- o-HfO2 (Pca21), defect pair of substitutional Al on the Hf site and substitutional La on the Hf site: HSE06 binding energy (positive if they attract) (Al_Hf(-1) + La_Hf(-1) → Al_Hf–La_Hf(-2)) 0.20 eV